Compound	Space group	Theory	Result
MoCrNi14	P4/mmm	r2SCAN meta-GGA	Cr quadrupolar coupling magnitude 0.152 MHz; maximum chromium nuclear quadrupole resonance (NQR) frequency 0.076 MHz
PtNiLa2P2	P-6m2, #187	r2SCAN meta-GGA	Ni quadrupolar coupling magnitude 31.4 MHz; maximum nickel nuclear quadrupole resonance (NQR) frequency 15.7 MHz
ZnNaHP2O7	P-1, #2	r2SCAN meta-GGA	Zn quadrupolar coupling magnitude 6.40 MHz; maximum zinc nuclear quadrupole resonance (NQR) frequency 1.82 MHz; zz component of the H electric-field-gradient tensor in its principal axis system 1.49 ×10²¹ V/m²; EFG asymmetry parameter η at the H site 0.22; H quadrupolar coupling magnitude 0.103 MHz; maximum hydrogen nuclear quadrupole resonance (NQR) frequency 0.083 MHz
Rh6ZrSc	P63/mmc, #194	r2SCAN meta-GGA	Zr quadrupolar coupling magnitude 2.37 MHz; maximum zirconium nuclear quadrupole resonance (NQR) frequency 0.712 MHz